DFT results

At the GGA-PBEsol level, SnCd2GeO6 (No. 146) shows a unit cell volume (hexagonal axes) of 340.3 Å³, a number of formula units Z of 3 and a volume per atom of 11.34 Å³. According to GGA-PBEsol, body-centered cubic Li has a volume of the conventional unit cell of 40.54 Å³ and a number of atoms in the cell of 2. According to HSE, Ti2VCN2 (Imm2) has a volume of the conventional unit cell (Z = 2) of 110.3 Å³. At the r²SCAN level, Sr2PdC3 (P2/m) shows a unit cell volume of 101.4 Å³, a number of atoms in the cell of 6 and a volume per atom of 16.90 Å³. According to r²SCAN+rVV10, SnRbF3 (No. 148) has a cell volume (hexagonal axes) of 606.9 Å³ and a number of atoms in the cell of 30. At the HSE level, InTi2N (No. 160) shows a cell volume (hexagonal axes, Z = 3) of 169.5 Å³ and a volume per atom of 14.12 Å³. At the r²SCAN level, Ga2Rh3Na (No. 191) shows a volume of the conventional unit cell of 101.5 Å³ and a number of formula units Z of 1. At the r²SCAN level, Zn16Cu7Zr6 (No. 225) shows a unit-cell volume of 1726 Å³ and a number of atoms in the cell of 116. At the PBE+D3 level, CuMg (No. 99) shows a cell volume V (Z = 3) of 91.45 Å³. According to MACE-MPA-0 (machine-learned potential), PtCoW2 (No. 47) has a unit cell volume (4 atoms) of 57.48 Å³. According to r²SCAN+rVV10, ZnBaS2 (No. 62) has a unit cell volume of 390.9 Å³ and a number of atoms in the cell of 16. According to PET-MAD-S 1.6 (machine-learned potential), ordered AlP0.5As0.5 (No. 160) has a unit cell volume (hexagonal axes) of 260.4 Å³ and a number of atoms in the cell of 12.